Computed values

DFT-r2SCAN predicts that Al₄NAs₂Sb (#82) has a volume of the unit cell of 323.1 Å³ and a number of atoms in the cell of 16.

DFT-PBEsol predicts that PbSnCdSe3 (Imm2) has a unit-cell volume (12 atoms) of 309.3 Å³.

DFT-PBE gives AgCuZn₂ intermetallic (#123) a cell volume (Z = 1) of 58.43 Å³ and a volume per atom of 14.61 Å³.

DFT-PBEsol predicts that orthorhombic calcium bromide has a conventional cell volume of 191.7 Å³ and a number of formula units Z of 2.